Computed values

Co2B (I4/mcm), biaxial ε∥ = +0.8%, (001) plane by MACE-MPA-0 (machine-learned potential) -> lowest zone-center optical phonon frequency (negative if imaginary) 149.7 cm⁻¹
RuAl2 (I4/mmm), uniaxial strain ε = +2.25% along [001] by AM05+SOC -> lowest zone-center optical phonon frequency (negative if imaginary) 246.9 cm⁻¹
Y2MnRe3Al4C2 (Fmmm), in the unit cell of Y2MnFe3Al4C2 by DFT (PBEsol) -> lowest zone-center optical phonon frequency (negative if imaginary) -34.95 cm⁻¹
TiMo6 (R-3m) by DFT (PBEsol) -> lowest zone-center optical phonon frequency (negative if imaginary) 174.5 cm⁻¹, 300 K lattice-scattering resistivity in the basal plane 6.098 μΩ-cm, e-ph resistivity at 300 K (I ∥ c) 7.303 μΩ-cm, electron-phonon interaction constant lambda 0.256, average distance an electron travels between collisions at 300 K 14.96 nm
Sr2NbO4 (I4/mmm), +1% uniaxial strain along [110] by MACE-MPA-0 (machine-learned potential) -> lowest zone-center optical phonon frequency (negative if imaginary) 51.47 cm⁻¹
Ba2AlAu (Amm2) by MACE-MPA-0 (machine-learned potential) -> lowest zone-center optical phonon frequency (negative if imaginary) 24.24 cm⁻¹
chalcopyrite AgAlSe2 (I-42d), -1% uniaxial strain along [100] by DFT (r2SCAN) -> lowest zone-center optical phonon frequency (negative if imaginary) 26.75 cm⁻¹, direction-averaged optical dielectric constant 6.104, long-wavelength index of refraction (isotropic average) 2.471; vs expt.: unstrained AgAlSe2 (chalcopyrite, I-42d): refractive index = 2.47
SrZrP2O8 (C2/m) by DFT (PBEsol) -> lowest zone-center optical phonon frequency (negative if imaginary) -41.46 cm⁻¹, direction-averaged optical dielectric constant 3.111, long-wavelength index of refraction (isotropic average) 1.764
NiBiO4 (I4_1md) by MACE-MPA-0 (machine-learned potential) -> lowest zone-center optical phonon frequency (negative if imaginary) 86.64 cm⁻¹
KLiZnTe2 (P3m1) by DFT (r2SCAN) -> lowest zone-center optical phonon frequency (negative if imaginary) 52.76 cm⁻¹
Pt2Cu2AsPS4 (Cm), 8 GPa by DFT (r2SCAN) -> lowest zone-center optical phonon frequency (negative if imaginary) 84.61 cm⁻¹
PdAl6Ge2 (P-62m) by PET-OMAD-S (machine-learned potential) -> lowest zone-center optical phonon frequency (negative if imaginary) 86.66 cm⁻¹
TaCoAl (Imma) by DFT (PBEsol) -> lowest zone-center optical phonon frequency (negative if imaginary) 49.40 cm⁻¹
InGaTe3 (Cmc2_1) by rVV10 -> lowest zone-center optical phonon frequency (negative if imaginary) 21.92 cm⁻¹
Ag9Au (P4/mmm) by GFN1-xTB (tight binding) -> lowest zone-center optical phonon frequency (negative if imaginary) 25.59 cm⁻¹
Ti2V2C3N (Cmmm) by DFT (PBEsol) -> lowest zone-center optical phonon frequency (negative if imaginary) 189.7 cm⁻¹